First-principles data

| Compound | Space group | Method | Electron mean free path at room temperature [nm] |
|---|---|---|---|
| C14 Laves phase ScTc2 | P63/mmc, hexagonal | phonons alone in r2SCAN, at 300 K | 1.6 |